Simulation summary

## Rh7Sb (Fm-3m)
DFT-r2SCAN results
energy cost of the most favourable interchange of two atoms of different species: 0.66 eV

## Cd3BeTe4 (I-42m), elements: metals
DFT-HSE06 results
energy cost of the most favourable interchange of two atoms of different species: 0.26 eV

## RaAg2GeS4 (P3121)
r2SCAN+rVV10 results
remark: another defect is cheaper
energy cost of the most favourable interchange of two atoms of different species: 2.62 eV

## L12 Ni3Pt (Pm-3m)
DFT-r2SCAN results
energy cost of the most favourable interchange of two atoms of different species: 0.29 eV

## FeCo4 (I4/m)
DFT-r2SCAN results
energy cost of the most favourable interchange of two atoms of different species: 0.11 eV